Calculated properties

Q: What does r²SCAN+rVV10 give for SrAl2SiS6 in C2/c?
A: The unit-cell volume (40 atoms) is 982.4 Å³.

Task: estimate the r²SCAN result for Zn₃As₂ (zinc arsenide) in P4₂/nmc, No. 137.
Answer: unit-cell volume 811.6 Å³, number of atoms in the cell 40 and volume per atom 20.29 Å³

Q: What does PET-OMat-S (machine-learned potential) give for CeGa in Cmcm?
A: The unit-cell volume (8 atoms) is 205.1 Å³ and the volume per atom is 25.63 Å³.

Q: What does GGA-PBE give for SiGeO4 in C2221?
A: The unit-cell volume is 361.1 Å³ and the number of formula units Z is 4.

Task: estimate the HSE result for intermetallic ZnInGa in P4/nmm, No. 129.
Answer: unit-cell volume (6 atoms) 121.3 Å³

Task: estimate the r²SCAN result for MgS in P3m1.
Answer: unit-cell volume 272.3 Å³ and number of formula units Z 6

Task: estimate the r²SCAN result for Sr7MnRh8Te8O48 in C2.
Answer: unit-cell volume 1981 Å³ and number of formula units Z 2

Task: estimate the r²SCAN+U+rVV10 result for NiGeO₃ in R3̄, No. 148.
Answer: unit-cell volume (hexagonal axes) 286.8 Å³, number of formula units Z 6 and volume per atom 9.560 Å³

Task: estimate the PET-OMAD-S (machine-learned potential) result for ordered Zr₀.₅Ti₀.₅Si in P2₁/m, No. 11.
Answer: unit-cell volume (8 atoms) 127.8 Å³ and volume per atom 15.98 Å³

Task: estimate the PET-OMat-S (machine-learned potential) result for Zn₅S₄Se in Imm2, No. 44.
Answer: unit-cell volume 416.9 Å³ and number of formula units Z 2

Task: estimate the GGA-PBEsol result for KRb₂InCl₆ (potassium rubidium indium chloride) in R3̄, No. 148.
Answer: unit-cell volume (hexagonal axes) 937.1 Å³ and number of atoms in the cell 30

Task: estimate the r²SCAN result for RuPtZnAl in F-43m.
Answer: unit-cell volume (16 atoms) 217.2 Å³

Q: What does SevenNet-0 (machine-learned potential) give for GeTe₂ in P4₁2₁2, No. 92?
A: The unit-cell volume is 402.8 Å³ and the number of atoms in the cell is 12.

Q: What does r²SCAN give for NaLaTi₂O₆ (sodium lanthanum titanium oxide) in Imm2, No. 44?
A: The unit-cell volume (Z = 2) is 230.6 Å³.

Task: estimate the LDA result for As₄S₃Te₃ in C2/m, No. 12.
Answer: unit-cell volume 476.3 Å³ and number of formula units Z 2

Task: estimate the SevenNet-l3i5 (machine-learned potential) result for intermetallic SmPd₂Ga₂ in I4/mmm, No. 139 (remark: doubtful: it relaxed to a cell whose proportions differ from the given one's by over 8%).
Answer: unit-cell volume (Z = 2) 191.8 Å³

Task: estimate the r²SCAN+rVV10 result for Rb₂TlSb (rubidium thallium antimonide) in P2₁/m, No. 11.
Answer: unit-cell volume 344.7 Å³ and number of formula units Z 2

Q: What does GGA-PBEsol give for Ni₆CSi₂ in P6̄2m, No. 189?
A: The unit-cell volume (9 atoms) is 88.95 Å³ and the volume per atom is 9.883 Å³.

Task: estimate the r²SCAN result for CaGe₂Bi₂ in P2₁/m, No. 11.
Answer: unit-cell volume (Z = 16) 2289 Å³ and volume per atom 28.61 Å³

Task: estimate the GGA-PBEsol result for CaTiRhP₂ (calcium titanium rhodium phosphide) in I4̄m2, No. 119.
Answer: unit-cell volume (Z = 2) 165.2 Å³ and volume per atom 16.52 Å³

Q: What does r²SCAN give for Si3Ge2C7 in Cm?
A: The unit-cell volume (24 atoms) is 271.8 Å³ and the volume per atom is 11.33 Å³.

Q: What does r²SCAN give for intermetallic NiPd₄ in I4/mmm, No. 139?
A: The unit-cell volume (Z = 2) is 141.6 Å³.

Task: estimate the rev-vdW-DF2 result for MoW₂S₄Te₂ in P3m1, No. 156.
Answer: unit-cell volume 187.3 Å³ and number of formula units Z 1

Task: estimate the SevenNet-l3i5 (machine-learned potential) result for RuTiCaSrO₆ in Pmmm, No. 47.
Answer: unit-cell volume (Z = 1) 121.2 Å³